Task: estimate the GFN1-xTB (tight binding) result for Al4P3As [Pmm2, no. 25].
Answer: unit cell volume 171.5 Å³ and number of formula units Z 1

Q: What does rev-vdW-DF2 give for 1T-HfS2?
A: The unit cell volume is 65.85 Å³ and the number of formula units Z is 1.

Q: What does PBEsol give for CdLi4N2 [R-3m, no. 166]?
A: The cell volume (hexagonal axes, 21 atoms) is 228.5 Å³ and the volume per atom is 10.88 Å³.

Task: estimate the SevenNet-l3i5 (machine-learned potential) result for AuPt [P4/mmm].
Answer: conventional cell volume (2 atoms) 33.48 Å³

Q: What does MACE-MPA-0 (machine-learned potential) give for Ni3P [P6322, no. 182]?
A: The cell volume V (Z = 2) is 98.82 Å³.

Q: What does r2SCAN give for VRhO4 [P-421m, no. 113]?
A: The unit-cell volume is 120.8 Å³ and the number of atoms in the cell is 12.

Q: What does vdW-DF-C09 give for MgZnO2 [P3m1]?
A: The cell volume V (4 atoms) is 47.89 Å³ and the volume per atom is 11.97 Å³.

Q: What does r²SCAN+D3(BJ) give for Ca2MgTe3 [Immm]?
A: The volume of the conventional unit cell is 358.5 Å³, the number of formula units Z is 2 and the volume per atom is 29.87 Å³.

Task: estimate the r²SCANh result for BiSbV2O8 [P2, no. 3].
Answer: cell volume (12 atoms) 192.8 Å³

Task: estimate the PBE result for MoTi [Pm-3m, no. 221].
Answer: unit cell volume (2 atoms) 31.91 Å³

Q: What does vdW-DF2 give for Fe6Hf2B [Fm-3m, no. 225]?
A: The cell volume V is 461.9 Å³, the number of atoms in the cell is 36 and the volume per atom is 12.83 Å³.

Task: estimate the r2SCAN result for Co6TiP4 [P-6m2, no. 187].
Answer: conventional cell volume (11 atoms) 121.9 Å³